{"formula": "HfTiO4", "sg": "P2/c", "case": "Nb on Ti's site", "xc": "r2SCAN with HSE06 band edges", "remark": "further charges may be stable", "zero-phonon transition energy for hole capture by the q = 0 defect [eV]": 3.84, "relaxation energy for hole capture in charge state 0 [eV]": 0.82, "mean phonon energy of the q → q + 1 hole-capture transition with q = 0 [meV]": 82, "lower limit on the Huang–Rhys factor for hole capture by a center of charge 0": 9.9, "free-to-bound emission peak (radiative hole capture, initial q = 0) [eV]": 3.02}
{"formula": "ZrO2", "sg": "Pca21", "case": "Ti on Zr's site", "xc": "HSE06", "zero-phonon transition energy for hole capture by the q = -1 defect [eV]": 3.66, "relaxation energy for hole capture in charge state -1 [eV]": 1.09, "mean phonon energy of the q → q + 1 hole-capture transition with q = -1 [meV]": 70, "lower limit on the Huang–Rhys factor for hole capture by a center of charge -1": 15.6, "classical activation barrier to radiationless hole capture at a centre of charge -1 [eV]": 1.52, "free-to-bound emission peak (radiative hole capture, initial q = -1) [eV]": 2.57}
{"formula": "Ga1 La3 O6", "sg": "Cmc21, No. 36", "case": "Mg substitutional on Ga", "xc": "r2SCAN with HSE06 band edges", "ZPL position for electron capture by a center of charge 0 [eV]": 4.48, "lattice relaxation energy for electron capture by the 0 charge state [eV]": 1.20, "avg. phonon energy (e⁻ capture at q = 0) [meV]": 45, "lower bound to the Huang-Rhys S factor for electron capture at a centre in charge state 0": 26.9, "classical barrier for electron capture by multiphonon emission at a center of charge 0 [eV]": 2.24, "luminescence band maximum for radiative capture of an electron by the defect with charge 0 [eV]": 3.28}
{"formula": "F1 O2 Sb1", "sg": "Cc, No. 9", "case": "O self-interstitial", "xc": "r2SCAN with HSE06 band edges", "zero-phonon transition energy for hole capture by the q = 0 defect [eV]": 1.65, "relaxation energy for hole capture in charge state 0 [eV]": 0.95, "classical activation barrier to radiationless hole capture at a centre of charge 0 [eV]": 0.13, "free-to-bound emission peak (radiative hole capture, initial q = 0) [eV]": 0.70}
{"formula": "Ga5 P3 Se3", "sg": "Pmm2, No. 25", "case": "vacancy on the Se sublattice, 1b (0, 0.5, 0.26)", "xc": "r2SCAN with HSE06 band edges", "zero-phonon transition energy for hole capture by the q = -1 defect [eV]": 0.97, "relaxation energy for hole capture in charge state -1 [eV]": 0.23, "mean phonon energy of the q → q + 1 hole-capture transition with q = -1 [meV]": 26, "lower limit on the Huang–Rhys factor for hole capture by a center of charge -1": 9.0, "classical activation barrier to radiationless hole capture at a centre of charge -1 [eV]": 0.60, "free-to-bound emission peak (radiative hole capture, initial q = -1) [eV]": 0.74}
{"formula": "aluminum vanadate", "sg": "P-1, No. 2", "case": "O self-interstitial", "xc": "r2SCAN with HSE06 band edges", "zero-phonon transition energy for hole capture by the q = -1 defect [eV]": 2.52, "classical activation barrier to radiationless hole capture at a centre of charge -1 [eV]": 0.03}
{"formula": "CsAgO", "sg": "I4/mmm", "case": "O vacancy", "xc": "r2SCAN+rVV10 with HSE06 band edges", "remark": "further charges may be stable", "ZPL position for electron capture by a center of charge +1 [eV]": 2.06, "lattice relaxation energy for electron capture by the +1 charge state [eV]": 0.32, "avg. phonon energy (e⁻ capture at q = +1) [meV]": 39, "lower bound to the Huang-Rhys S factor for electron capture at a centre in charge state +1": 8.2, "classical barrier for electron capture by multiphonon emission at a center of charge +1 [eV]": 2.38, "luminescence band maximum for radiative capture of an electron by the defect with charge +1 [eV]": 1.74}
{"formula": "K1 P3 Si2", "sg": "C2/c, No. 15", "case": "vacancy on the P sublattice, Wyck. 8f, x/a = 0.15, y/b = 0.32, z/c = 0.82", "xc": "r2SCAN with HSE06 band edges", "ZPL position for electron capture by a center of charge +1 [eV]": 0.94, "lattice relaxation energy for electron capture by the +1 charge state [eV]": 0.35, "avg. phonon energy (e⁻ capture at q = +1) [meV]": 30, "lower bound to the Huang-Rhys S factor for electron capture at a centre in charge state +1": 11.6, "classical barrier for electron capture by multiphonon emission at a center of charge +1 [eV]": 0.25, "luminescence band maximum for radiative capture of an electron by the defect with charge +1 [eV]": 0.59}
{"formula": "Ge2 O6 Ti1", "sg": "C2/c, No. 15", "case": "Al substitutional on Ge", "xc": "r2SCAN with HSE06 band edges", "ZPL position for electron capture by a center of charge 0 [eV]": 3.50, "lattice relaxation energy for electron capture by the 0 charge state [eV]": 1.42, "avg. phonon energy (e⁻ capture at q = 0) [meV]": 58, "lower bound to the Huang-Rhys S factor for electron capture at a centre in charge state 0": 24.4, "classical barrier for electron capture by multiphonon emission at a center of charge 0 [eV]": 0.77, "luminescence band maximum for radiative capture of an electron by the defect with charge 0 [eV]": 2.09}
{"formula": "Ag1 Se2 Y1", "sg": "P212121, No. 19", "case": "F substitutional on Se, site at 0.23 0.99 0.53, multiplicity 4, Wyckoff letter a", "xc": "r2SCAN with HSE06 band edges", "ZPL position for electron capture by a center of charge 0 [eV]": 1.18, "lattice relaxation energy for electron capture by the 0 charge state [eV]": 0.42, "avg. phonon energy (e⁻ capture at q = 0) [meV]": 18, "lower bound to the Huang-Rhys S factor for electron capture at a centre in charge state 0": 23.2, "classical barrier for electron capture by multiphonon emission at a center of charge 0 [eV]": 0.34, "luminescence band maximum for radiative capture of an electron by the defect with charge 0 [eV]": 0.76}
{"formula": "K2 O12 P4 Sr1", "sg": "I-4, No. 82", "case": "O self-interstitial", "xc": "r2SCAN with HSE06 band edges", "ZPL position for electron capture by a center of charge -1 [eV]": 3.42, "lattice relaxation energy for electron capture by the -1 charge state [eV]": 1.81, "avg. phonon energy (e⁻ capture at q = -1) [meV]": 80, "classical barrier for electron capture by multiphonon emission at a center of charge -1 [eV]": 0.36, "luminescence band maximum for radiative capture of an electron by the defect with charge -1 [eV]": 1.61, "PL FWHM (300 K, electron capture, initial charge -1) [eV]": 0.93}
{"formula": "wurtzite magnesium selenide", "sg": "P63mc, No. 186", "case": "vacancy on the Se sublattice", "xc": "r2SCAN+rVV10 with HSE06 band edges", "remark": "further charges may be stable", "zero-phonon transition energy for hole capture by the q = 0 defect [eV]": 1.99, "mean phonon energy of the q → q + 1 hole-capture transition with q = 0 [meV]": 25}
{"formula": "In1 Si1 Te1", "sg": "R-3m, No. 166", "case": "vacancy on the Si sublattice", "xc": "r2SCAN+rVV10 with HSE06 band edges", "remark": "further charges may be stable", "ZPL position for electron capture by a center of charge -1 [eV]": 0.52, "lattice relaxation energy for electron capture by the -1 charge state [eV]": 0.11, "avg. phonon energy (e⁻ capture at q = -1) [meV]": 20, "lower bound to the Huang-Rhys S factor for electron capture at a centre in charge state -1": 5.5, "classical barrier for electron capture by multiphonon emission at a center of charge -1 [eV]": 0.39, "luminescence band maximum for radiative capture of an electron by the defect with charge -1 [eV]": 0.41}
{"formula": "ordered Mg0.4Cd0.6Te0.2S0.8", "sg": "I-4m2, No. 119", "case": "F substitutional on S, Wyck. 4f, x/a = 0, y/b = 0.5, z/c = 0.64", "xc": "r2SCAN+rVV10 with HSE06 band edges", "ZPL position for electron capture by a center of charge 0 [eV]": 0.95, "lattice relaxation energy for electron capture by the 0 charge state [eV]": 0.98, "avg. phonon energy (e⁻ capture at q = 0) [meV]": 10, "lower bound to the Huang-Rhys S factor for electron capture at a centre in charge state 0": 100.1, "classical barrier for electron capture by multiphonon emission at a center of charge 0 [eV]": 0.00}
{"formula": "OI-hafnium oxide", "case": "vacancy on the O sublattice, on the 8c site with fractional coordinates (0.0, 0.02, 0.74)", "xc": "HSE06", "remark": "further charges may be stable", "zero-phonon transition energy for hole capture by the q = +1 defect [eV]": 3.90, "relaxation energy for hole capture in charge state +1 [eV]": 1.42, "mean phonon energy of the q → q + 1 hole-capture transition with q = +1 [meV]": 49, "lower limit on the Huang–Rhys factor for hole capture by a center of charge +1": 29.0, "classical activation barrier to radiationless hole capture at a centre of charge +1 [eV]": 1.08, "free-to-bound emission peak (radiative hole capture, initial q = +1) [eV]": 2.48}
{"formula": "Cu2 Ga1 O4 Sc1", "sg": "P-3m1, No. 164", "case": "Sc on the Cu site", "xc": "r2SCAN with HSE06 band edges", "remark": "further charges may be stable", "zero-phonon transition energy for hole capture by the q = +1 defect [eV]": 1.87, "relaxation energy for hole capture in charge state +1 [eV]": 0.43, "mean phonon energy of the q → q + 1 hole-capture transition with q = +1 [meV]": 63, "classical activation barrier to radiationless hole capture at a centre of charge +1 [eV]": 1.21, "free-to-bound emission peak (radiative hole capture, initial q = +1) [eV]": 1.44, "emission FWHM at 300 K for hole capture in charge state +1 [eV]": 0.42}
{"formula": "scandium oxychloride", "sg": "Pmmn, No. 59", "case": "N substitutional on O", "xc": "r2SCAN+rVV10 with HSE06 band edges", "ZPL position for electron capture by a center of charge 0 [eV]": 4.22, "lattice relaxation energy for electron capture by the 0 charge state [eV]": 1.07, "avg. phonon energy (e⁻ capture at q = 0) [meV]": 53, "lower bound to the Huang-Rhys S factor for electron capture at a centre in charge state 0": 20.0, "luminescence band maximum for radiative capture of an electron by the defect with charge 0 [eV]": 3.16}
{"formula": "pseudowollastonite-type strontium metasilicate", "case": "O self-interstitial", "xc": "r2SCAN with HSE06 band edges", "ZPL position for electron capture by a center of charge -1 [eV]": 3.29, "lattice relaxation energy for electron capture by the -1 charge state [eV]": 2.84, "avg. phonon energy (e⁻ capture at q = -1) [meV]": 58, "lower bound to the Huang-Rhys S factor for electron capture at a centre in charge state -1": 48.9, "classical barrier for electron capture by multiphonon emission at a center of charge -1 [eV]": 0.02}
{"formula": "CaFe2O4-type CaCo2O4", "case": "C substitutional on O, on the 4c site with fractional coordinates (0.3, 0.25, 0.85)", "xc": "r2SCAN with HSE06 band edges", "remark": "further charges may be stable", "zero-phonon transition energy for hole capture by the q = -1 defect [eV]": 2.63, "relaxation energy for hole capture in charge state -1 [eV]": 0.43, "mean phonon energy of the q → q + 1 hole-capture transition with q = -1 [meV]": 64, "lower limit on the Huang–Rhys factor for hole capture by a center of charge -1": 6.8, "classical activation barrier to radiationless hole capture at a centre of charge -1 [eV]": 2.82, "free-to-bound emission peak (radiative hole capture, initial q = -1) [eV]": 2.20}
{"formula": "Si2(CN2)N2", "sg": "Aea2", "case": "interstitial Mo", "xc": "r2SCAN with HSE06 band edges", "ZPL position for electron capture by a center of charge +1 [eV]": 3.64, "lattice relaxation energy for electron capture by the +1 charge state [eV]": 1.21, "avg. phonon energy (e⁻ capture at q = +1) [meV]": 65, "lower bound to the Huang-Rhys S factor for electron capture at a centre in charge state +1": 18.4, "classical barrier for electron capture by multiphonon emission at a center of charge +1 [eV]": 1.23, "luminescence band maximum for radiative capture of an electron by the defect with charge +1 [eV]": 2.43}
{"formula": "Ba3 Ca2 N6 Si2", "sg": "C2/c, No. 15", "case": "vacancy on the Ca sublattice", "xc": "r2SCAN with HSE06 band edges", "ZPL position for electron capture by a center of charge -1 [eV]": 1.70, "lattice relaxation energy for electron capture by the -1 charge state [eV]": 0.38, "avg. phonon energy (e⁻ capture at q = -1) [meV]": 62, "lower bound to the Huang-Rhys S factor for electron capture at a centre in charge state -1": 6.2, "classical barrier for electron capture by multiphonon emission at a center of charge -1 [eV]": 1.13, "luminescence band maximum for radiative capture of an electron by the defect with charge -1 [eV]": 1.32}
{"formula": "lithium tantalate", "sg": "Pnma, No. 62", "case": "N substitutional on O, Wyckoff position 8d at (0.2, 0.6, 0.71)", "xc": "r2SCAN with HSE06 band edges", "ZPL position for electron capture by a center of charge 0 [eV]": 2.43, "avg. phonon energy (e⁻ capture at q = 0) [meV]": 61}
{"formula": "O17 P6 Sr2", "sg": "P21, No. 4", "case": "vacancy on the Sr sublattice, site at 0.19 0 0.38, multiplicity 2, Wyckoff letter a", "xc": "r2SCAN with HSE06 band edges", "ZPL position for electron capture by a center of charge -1 [eV]": 4.57, "lattice relaxation energy for electron capture by the -1 charge state [eV]": 1.69, "avg. phonon energy (e⁻ capture at q = -1) [meV]": 91, "classical barrier for electron capture by multiphonon emission at a center of charge -1 [eV]": 1.24, "luminescence band maximum for radiative capture of an electron by the defect with charge -1 [eV]": 2.89, "PL FWHM (300 K, electron capture, initial charge -1) [eV]": 0.95}
{"formula": "Ag2Al2Te3Se", "sg": "C2", "case": "Si on Al's site", "xc": "r2SCAN+rVV10 with HSE06 band edges", "remark": "further charges may be stable", "zero-phonon transition energy for hole capture by the q = -1 defect [eV]": 1.46, "relaxation energy for hole capture in charge state -1 [eV]": 0.67, "free-to-bound emission peak (radiative hole capture, initial q = -1) [eV]": 0.80, "emission FWHM at 300 K for hole capture in charge state -1 [eV]": 0.44}